Calculated properties

AuIn2 (space group P63/mmc)
functional: r2SCAN meta-GGA
unit-cell volume (6 atoms): 140.3 Å³
volume per atom: 23.38 Å³

Al4AsBi2Sb (space group I-4)
functional: r2SCAN meta-GGA
unit-cell volume: 462.6 Å³
number of formula units Z: 2
volume per atom: 28.91 Å³

AlAuS2 (space group C2/m)
functional: MACE-MPA-0 (machine-learned potential)
unit-cell volume: 159.2 Å³
number of formula units Z: 2
volume per atom: 19.90 Å³

SrMgPtGe2 (space group I-4m2)
functional: HSE06 hybrid DFT
unit-cell volume (Z = 2): 204.5 Å³
volume per atom: 20.45 Å³

AlIn4N5 (space group C2221)
functional: r2SCAN meta-GGA
unit-cell volume: 576.0 Å³
number of atoms in the cell: 40

Mg2O8OsPa (space group Cmmm)
functional: r2SCAN meta-GGA
unit-cell volume (24 atoms): 286.1 Å³

FeO2Rb (space group P6322)
functional: r²SCAN+U
unit-cell volume: 276.0 Å³
number of atoms in the cell: 16

CIn2Te (space group R3m)
functional: DFT (PBE)
unit-cell volume (hexagonal axes, 12 atoms): 305.4 Å³

fcc La (space group Fm-3m)
functional: DFT (PBEsol)
unit-cell volume: 134.9 Å³
number of atoms in the cell: 4
volume per atom: 33.74 Å³

Se3Sn2Te (space group P3m1)
functional: PBE+D3(BJ)
unit-cell volume (6 atoms): 157.9 Å³

Ag2GeS3 (space group Cmc21)
functional: DFT (PBEsol)
unit-cell volume (24 atoms): 517.2 Å³

Ag2Ga2SSe3 (space group C2)
functional: PET-MAD-S 1.6 (machine-learned potential)
unit-cell volume: 381.6 Å³
number of formula units Z: 2

PbSi4CGe4 (space group R3m)
functional: DFT (PBEsol)
unit-cell volume (hexagonal axes): 615.8 Å³
number of atoms in the cell: 30

Mg3Sc (space group P63/mmc)
functional: DFT-LDA
unit-cell volume (Z = 2): 172.3 Å³

CoCrF7 (space group C2/m)
functional: HSE06+D3
unit-cell volume (Z = 4): 453.2 Å³
volume per atom: 12.59 Å³

As4CuPt (space group P21/c)
functional: r2SCAN meta-GGA
unit-cell volume (Z = 2): 214.7 Å³